Simulation summary

* DyHg₃ in P6₃/mmc, #194: r2SCAN D(E_F) 0.45 per eV per atom
* Ca₂Pt₂Si in C2/c, #15: r2SCAN mean atomic volume 20.6 Å³/atom
* AgMnO₇V₂ in C2, #5: r2SCAN+U shifted to the HSE06 gap refractive index n (λ → ∞) 2.31, ε_∞ 5.32, real part of the complex refractive index at 589 nm 2.62, Δn(λ → ∞) 0.323, birefringence Δn at 589 nm 0.693, direct-transition absorption onset at α = 1 × 10⁴ cm⁻¹ 1.86 eV
* Ba₂CuMg in R3m, #160: optB88-vdW average DOS within approximately ±0.2 eV of the Fermi level 0.911 states/eV per atom, mean Fermi velocity ⟨v_F⟩ 3.464 10⁵ m/s, orientationally averaged unscreened plasma frequency 3.323 eV, basal-plane Drude plasma energy ħω_p 3.578 eV, free-carrier plasma energy in the c direction 2.743 eV, ρ × λ (directional average) 22.70 10⁻¹⁶ Ω m²
* Ru₅Te₁₂Zn₂ in Pmn2₁, #31: HSE06 computed band gap 0.91 eV
* CuGa₂Mn in P4/mmm, #123: MS-B86bl net magnetic moment μ 0.66 μB/atom
* Ag₂F₈HgSn in P2/m, #10: r2SCAN first-neighbor distance r(Sn–F) 1.97 Å, first-neighbor distance r(Hg–F) 2.03 Å, first-neighbor distance r(Ag–F) 2.43 Å
* Ba2IrPdO6 in Fm-3m: LDA computed band gap 0.00 eV
* WS₂(0001) [P6₃/mmc] covered by NbAs(103) [I4₁md]: r2SCAN+rVV10 shortest nearest-neighbor distance across the interface 3.11 Å, interfacial dipole 0.01 eV
* CuGa₃Sc₃ in C2/m, #12: r2SCAN occupation n_3d per Sc atom 1.7, centre of gravity of the occupied Sc 3d states with respect to the Fermi energy -1.59 eV, occupation n_3d per Cu atom 9.7, centre of gravity of the occupied Cu 3d states with respect to the Fermi energy -3.47 eV, occupation n_4s per Ga atom 1.2, centre of gravity of the occupied Ga 4s states with respect to the Fermi energy -6.55 eV
* Al₄NiPt₃Y₂ in P-4m2, #115: r2SCAN plasma frequency ω_p 4.28 eV, root-mean-square Fermi velocity 4.34 ×10⁵ m/s, λ × ρ_0 13.0 ×10⁻¹⁶ Ω m², smallest intraband plasma frequency 2.93 eV, Drude plasma energy (maximum over directions) 4.82 eV, best-axis ρλ 10.2 ×10⁻¹⁶ Ω m²
* NiPd3 in Cmmm, on the lattice of PtPd3: r2SCAN B_0 130 GPa